DFT results

formula; space group; theory; remark; result
Ba4Pd3Cu3; R3m; r2SCAN+rVV10; -; "volume of the conventional unit cell (hexagonal axes) 870.0 Å³; number of formula units Z 3"
Mg2GeSiN4; Pc, #7; PET-OMat-S (machine-learned potential); -; "unit cell volume 183.3 Å³; number of formula units Z 2"
libethenite-type Zn2(PO4)(OH); -; r2SCAN; -; "volume of the conventional unit cell 398.9 Å³; number of atoms in the cell 36"
HfSiO4; P-4m2, #115; MACE-MPA-0 (machine-learned potential); -; "unit-cell volume 64.12 Å³; number of formula units Z 1; volume per atom 10.69 Å³"
MgYAuGa; F-43m, #216; r2SCAN+SOC; -; cell volume (16 atoms) 324.0 Å³
NpSe; Fm-3m, #225; PBEsol; -; "unit cell volume 182.2 Å³; number of formula units Z 4; volume per atom 22.78 Å³"
Sc3TaN4; Cmmm, #65; r2SCAN; -; "unit cell volume 176.2 Å³; number of atoms in the cell 16"
NiCO3; R-3c; vdW-DF-cx; -; "conventional cell volume (hexagonal axes, 30 atoms) 264.9 Å³; volume per atom 8.830 Å³"
MnGa; I-4m2; PBEsol; not the ground state; "unit cell volume 222.5 Å³; number of atoms in the cell 16; volume per atom 13.90 Å³"
KYbW2O8; C2/c, #15; r2SCAN+D4; -; unit cell volume (48 atoms) 614.4 Å³
In6GaBi; P4/mmm, #123; MACE-MPA-0 (machine-learned potential); -; unit cell volume (8 atoms) 216.7 Å³
CoPtNi2Si4; Pm, #6; r2SCAN; -; "volume of the unit cell 100.9 Å³; number of formula units Z 1"